[r²SCAN+rVV10 with HSE06 band edges] CdAg₂SiTeSe₃ (Cm, no. 8), Li(Cd), at the chemical potential limit most favorable to the defect (remark: further charges may be stable): formation energy ΔEf with the Fermi level at the center of the bandgap = 0.06 eV
[r²SCAN with HSE06 band edges] SrMg3SiN4 (I41/a), N vacancy, site 16f at 0.05 0.08 0.2, in the growth that favours it most (remark: further charges may be stable): formation energy ΔEf with the Fermi level at the center of the bandgap = 1.01 eV
[r²SCAN with HSE06 band edges] ScAl3N4 (Cm), interstitial H, in the growth that favours it most: formation energy ΔEf with the Fermi level at the center of the bandgap = 1.44 eV
[r²SCAN+rVV10 with HSE06 band edges] PtTeSe₄ (C2/m, no. 12), N(Se), 4i site at (0.13, 0, 0.35), under the growth conditions most favorable for the defect: formation energy ΔEf with the Fermi level at the center of the bandgap = 3.17 eV
[r²SCAN with HSE06 band edges] beta-gallium oxide (C2/m, no. 12), Cuᵢ, at the chemical potential limit most favorable to the defect: formation energy ΔEf with the Fermi level at the center of the bandgap = 1.79 eV
[r²SCAN with HSE06 band edges] Cu2TiSe3 (C2/m), interstitial Se, in the growth that favours it most (remark: further charges may be stable): formation energy ΔEf with the Fermi level at the center of the bandgap = 2.39 eV
[r²SCAN with HSE06 band edges] Ga₂SiSe (I4̄2d, no. 122), Siᵢ, at the chemical potential limit most favorable to the defect: formation energy ΔEf with the Fermi level at the center of the bandgap = 3.16 eV
[r²SCAN with HSE06 band edges] scheelite-type calcium selenate, Oᵢ, in equilibrium with the host's decomposition products: formation energy ΔEf with the Fermi level at the center of the bandgap = 3.00 eV
[r²SCAN+rVV10 with HSE06 band edges] B1 strontium telluride, Na(Sr), at the chemical potential limit most favorable to the defect (remark: further charges may be stable): formation energy ΔEf with the Fermi level at the center of the bandgap = -0.07 eV
[r²SCAN with HSE06 band edges] calcium gallium phosphide Ca₃Ga₂P₄ (C2/c, no. 15), Mg(Ga), at the chemical potential limit most favorable to the defect: formation energy ΔEf with the Fermi level at the center of the bandgap = 0.10 eV
[r²SCAN with HSE06 band edges] InZnPS (R3m, no. 160), O(P), at the chemical potential limit most favorable to the defect (remark: further charges may be stable): formation energy ΔEf with the Fermi level at the center of the bandgap = 0.90 eV
[r²SCAN with HSE06 band edges] pyrochlore lanthanum hafnate, Hfᵢ, at the chemical potential limit most favorable to the defect (remark: further charges may be stable): formation energy ΔEf with the Fermi level at the center of the bandgap = -0.79 eV